Calculated properties

Ca<sub>2</sub>Mg(CO<sub>3</sub>)<sub>3</sub> (P31c, No. 159) was studied in r²SCAN, where its E above hull equals 12 meV per atom, its cohesion energy equals 5.97 eV atom⁻¹ and its volumetric mass density equals 2.80 g/cm³.
Within r²SCAN, La<sub>2</sub>Ni<sub>3</sub>RuSi<sub>4</sub> (P-4m2, No. 115) is found to have a Ru quadrupolar coupling constant C<sub>Q</sub> (absolute value) of 8.62 MHz and a highest zero-field quadrupole resonance frequency of the Ru nuclei of 2.58 MHz.
CaMg5Au2 (Immm) was studied in r²SCAN, where its average volume of calcium atoms by Bader partitioning equals 16.3 Å^3, its average volume of magnesium atoms by Bader partitioning equals 11.7 Å^3 and its average volume of gold atoms by Bader partitioning equals 53.1 Å^3.
Within r²SCAN, Pt4Cu3Ga (I4/mmm) is found to have a partial DOS of Pt 5d states at E<sub>F</sub> per eV and Pt atom of 0.34, a partial DOS of Cu 3d states at E<sub>F</sub> per eV and Cu atom of 0.22, a partial DOS of Ga 4s states at E<sub>F</sub> per eV and Ga atom of 0.066 and a partial DOS of Ga 4p states at E<sub>F</sub> per eV and Ga atom of 0.24.
Within HSE, Fe<sub>2</sub>PS<sub>3</sub> (Pm, No. 6) is found to have a theoretical band gap E<sub>g</sub> of 0.15 eV.
Within r2SCAN+rVV10, C10H14Cl2N10O (P2/c) is found to have a principal component of the electric field gradient at the oxygen site of -11.6 ×10²¹ V/m², an O-site field-gradient asymmetry parameter of 0.94, an O quadrupolar coupling constant C<sub>Q</sub> (absolute value) of 7.17 MHz, a highest zero-field quadrupole resonance frequency of the O nuclei of 1.91 MHz, a principal component of the electric field gradient at the chlorine site of 3.83 ×10²¹ V/m² and a Cl-site field-gradient asymmetry parameter of 0.56.
Cu<sub>6</sub>Sn<sub>5</sub> (C2/c, No. 15) was studied in r2SCAN+rVV10, where its elongation of the Wulff polyhedron equals 1.03, its equilibrium morphology flatness equals 1.02, its surface area fraction of the dominant form on the equilibrium crystal shape equals 12 %, its Wulff-averaged surface energy equals 1.09 J/m², its formation energy of a 5 nm nanoparticle equals 0.139 eV atom⁻¹ and its Wadell sphericity of the Wulff polyhedron equals 0.97.
Within r2SCAN with HSE06 band edges, the Zn<sub>Dy</sub> defect in dysprosium(III) oxide (Ia-3, No. 206) (lattice site 8a (0 0 0), growth environment most favourable for its incorporation) is found to have a formation energy ΔE<sub>f</sub> with the Fermi level at the center of the bandgap of 1.07 eV.